Computed values

Crystal, Space group, Functional, Result
rhombohedral GaAl3N4, R3m, PET-MAD-S 1.6+D3(BJ) (machine-learned potential), "conventional cell volume (hexagonal axes, 24 atoms) 253.7 Å³"
orthorhombic NbTaMo2, Cmmm, PET-OMat-S (machine-learned potential), conventional cell volume 135.3 Å³; number of formula units Z 2
tetragonal Rh2ZnMg, P4/mmm, HSE06, conventional cell volume 56.14 Å³; number of formula units Z 1
monoclinic RbKS6, C2/m, LDA, conventional cell volume 396.3 Å³; number of formula units Z 2
trigonal HgCd5S3Se3, P3m1, r2SCAN, conventional cell volume (12 atoms) 326.2 Å³
4H-Ge, P63/mmc, GFN1-xTB (tight binding), conventional cell volume (8 atoms) 195.0 Å³
triclinic AgSbF8, P-1, r2SCAN+rVV10, conventional cell volume (Z = 1) 129.5 Å³
trigonal ZnSiN2, P3m1, AM05, conventional cell volume 41.83 Å³; number of formula units Z 1
monoclinic HfAg, P21/m, r2SCAN, conventional cell volume 78.83 Å³; number of formula units Z 2; volume per atom 19.71 Å³
monoclinic Zr4SiGe3, Pm, PBEsol, conventional cell volume (8 atoms) 144.5 Å³
monoclinic Ge3Sn2SiN8, Pm, PBEsol, conventional cell volume (14 atoms) 185.0 Å³
SrCoSi, P4/nmm, r2SCAN+rVV10, conventional cell volume (6 atoms) 134.9 Å³
Al3BN2P2, P-4m2, HISS, conventional cell volume (Z = 1) 101.4 Å³
tetragonal SnGeAsTe, P4/mmm, r2SCAN+rVV10, conventional cell volume 99.92 Å³; number of atoms in the cell 4
tetragonal Sn6S3Se2Te, P4/mmm, PET-MAD-S 1.6 (machine-learned potential), conventional cell volume 325.0 Å³; number of formula units Z 1
hexagonal CuS, -, PET-OMat-S (machine-learned potential), conventional cell volume 205.3 Å³; number of atoms in the cell 12
Pd3P2O8, P-1, MACE-MPA-0 (machine-learned potential), conventional cell volume (13 atoms) 190.7 Å³; volume per atom 14.67 Å³
anatase TiO2, I41/amd, PBE0, conventional cell volume 135.5 Å³; number of atoms in the cell 12
CsAgTe3, C2/c, r2SCAN+rVV10, conventional cell volume (Z = 4) 749.4 Å³
orthorhombic Na3LiO4, Amm2, PBEsol, conventional cell volume 221.5 Å³; number of formula units Z 2; volume per atom 13.85 Å³
tetragonal KCuGaBO4, I-4, HSE06, conventional cell volume 174.5 Å³; number of formula units Z 2
orthorhombic Sc2In2SbTe3, Imm2, PBEsol, conventional cell volume (Z = 2) 449.2 Å³
monoclinic GeSiO4, P21/c, SevenNet-l3i5 (machine-learned potential), conventional cell volume 105.6 Å³; number of formula units Z 2
monoclinic RbCuH2, C2/c, r2SCAN, conventional cell volume 278.6 Å³; number of atoms in the cell 16
rhombohedral InAlS3, R32, MACE-MPA-0 (machine-learned potential), "conventional cell volume (hexagonal axes, 30 atoms) 601.1 Å³"
monoclinic Pb2GeS4, P21/m, HSE06, conventional cell volume (14 atoms) 361.1 Å³
orthorhombic GdBiThO2, Cmcm, r2SCAN, conventional cell volume (Z = 4) 412.8 Å³
orthorhombic SnSi3O8, Pmmm, SevenNet-l3i5 (machine-learned potential), conventional cell volume (12 atoms) 110.2 Å³; volume per atom 9.183 Å³
orthorhombic Os2Si3, Pbcn, r2SCAN+rVV10, conventional cell volume 557.6 Å³; number of formula units Z 8; volume per atom 13.94 Å³
orthorhombic Hf2VFeAl2, Amm2, r2SCAN, conventional cell volume 392.2 Å³; number of atoms in the cell 24
monoclinic Bi8Te3S9, Pm, rVV10, conventional cell volume 573.8 Å³; number of atoms in the cell 20
orthorhombic C5H3Cl2N, Fmm2, r2SCAN+D3(BJ), conventional cell volume 595.7 Å³; number of atoms in the cell 44